Simulation summary

Q: What does OFR2 give for Ga3As2Sb (P-3m1)?
A: The cell volume (Z = 1) is 120.7 Å³.

Task: estimate the DFT-r2SCAN result for MgCd3SeSTe2 (Cm).
Answer: cell volume 483.3 Å³ and number of formula units Z 2

Task: estimate the DFT-r2SCAN result for intermetallic Ni$_5$Pt$_4$ (#139).
Answer: cell volume 231.5 Å³ and number of formula units Z 2

Task: estimate the DFT-r2SCAN result for intermetallic Cu$_6$Ag (#139).
Answer: cell volume 172.3 Å³, number of atoms in the cell 14 and volume per atom 12.31 Å³

Task: estimate the SevenNet-l3i5 (machine-learned potential) result for the cesium lutetium bromide Cs$_3$LuBr$_6$ (#225).
Answer: cell volume (Z = 4) 1870 Å³

Task: estimate the r²SCAN+rVV10 result for Cr$_2$SSe$_2$ (#15).
Answer: cell volume 375.8 Å³ and number of atoms in the cell 20

Q: What does r²SCAN+D3(BJ) give for tetradymite-type Sb2SeTe2 (R-3m)?
A: The cell volume (hexagonal axes) is 460.1 Å³ and the number of atoms in the cell is 15.

Q: What does DFT-PBEsol give for MgCdSe2 (I-42d)?
A: The cell volume is 434.9 Å³, the number of atoms in the cell is 16 and the volume per atom is 27.18 Å³.

Task: estimate the DFT-r2SCAN result for the palladium thallium telluride Pd$_3$Tl$_2$Te$_2$ (#166).
Answer: cell volume (hexagonal axes, 21 atoms) 492.7 Å³

Task: estimate the DFT-r2SCAN result for P4N6O (Pnnm).
Answer: cell volume (Z = 2) 286.8 Å³

Q: What does DFT-r2SCAN give for the lead mercury fluoride PbHgF$_6$ (#148)?
A: The cell volume (hexagonal axes, 24 atoms) is 384.0 Å³ and the volume per atom is 16.00 Å³.

Task: estimate the DFT-r2SCAN result for TiNbSbO6 (P1).
Answer: cell volume (18 atoms) 240.1 Å³

Task: estimate the DFT-PBEsol result for Z phase (CrNNb).
Answer: cell volume 65.21 Å³ and number of formula units Z 2

Q: What does optB88-vdW give for full-Heusler AlCo$_2$Cr?
A: The cell volume (Z = 4) is 184.1 Å³.

Q: What does DFT-r2SCAN give for BaF$_3$HMg (#63)?
A: The cell volume is 338.9 Å³ and the number of atoms in the cell is 24.

Q: What does SCAN+rVV10 give for Br$_6$CdGe$_2$ (#12)?
A: The cell volume is 524.4 Å³ and the number of atoms in the cell is 18.